At the DFT (r2SCAN) level, CaBiO2Cl in P21/m, monoclinic shows a u_rms(Ca) along a at 298 K of 0.102 Å, a root-mean-square displacement of calcium atoms along b at 298 K of 0.098 Å, a root mean square atomic displacement (Ca, ∥ c, 298 K) of 0.095 Å, a u_rms(Bi) along a at 298 K of 0.102 Å, a root-mean-square displacement of bismuth atoms along b at 298 K of 0.100 Å and a root mean square atomic displacement (Bi, ∥ c, 298 K) of 0.085 Å.